monoclinic SrBiO3 by r2SCAN+SOC → VB spin splitting 0.00 meV, VB spin-splitting coefficient α 0.00 eV Å, CB spin splitting 0.00 meV, linear spin-splitting coefficient of the conduction band 0.00 eV Å
Mo2Cu3Ga8 in I-43d by r²SCAN → per-atom electron population of the occupied Ga(4p) states 2.1, gallium 4p band centre (filled states only, Fermi level at zero) -3.90 eV
Rb2TbYO4 in P-3m1, vacancy on the Y sublattice (V_Y) by r2SCAN with HSE06 band edges (remark: 4f levels left out) → triple acceptor level (2-/3-) above E_v 2.46 eV, triple acceptor level (2-/3-) below E_c 2.85 eV
cubic Si(110) with an orthorhombic GdAlO3(001) overlayer by r2SCAN+rVV10 → separation work 2.18 J/m2, shortest interfacial contact distance 1.77 Å, dipole potential step across the interface -2.48 eV
hcp barium, started as Cmcm by HSE (remark: doubtful: it includes the strain energy of another functional's geometry) → energy relative to bcc 11.96 meV/atom
KSrAsO4 in P212121 by r²SCAN → V/N 15.3 Å³ per atom
L12-ordered Ni3Co by r2SCAN+SOC → calculated energy band gap 0.00 eV
RhNbO4 in I41md by r2SCAN shifted to the HSE06 gap → calculated onset–gap separation (E_onset − E_gap) 0.12 eV, lowest photon energy with direct absorption coefficient α_dir ≥ 10 μm⁻¹ 3.08 eV, α at 589 nm (direct transitions only) 0.00 per μm, maximum theoretical PV efficiency for a 0.5-micrometer-thick absorber (direct absorption only) 9.5 %